Computed values

The Pd_Sc defect in Y₃ScO₆ (space group Ia3̄, No. 206) was studied in the study of a defect (r²SCAN, along one configuration coordinate), where its width of the defect's emission band at half its height, at 300 K equals 0.69 eV and its defect's Huang-Rhys factor equals 28.1. The Ru_V defect in Mg₃V₂O₈ (magnesium orthovanadate) (space group Cmce, No. 64) was studied in the study of a defect (r²SCAN, along one configuration coordinate), where its width of the defect's emission band at half its height, at 300 K equals 0.66 eV and its defect's Huang-Rhys factor equals 10.9.